DFT results

Q: What does DFT-PBE give for Ti2LaNaO6 (Imm2)?
A: The unit cell volume is 235.8 Å³, the number of formula units Z is 2 and the volume per atom is 11.79 Å³.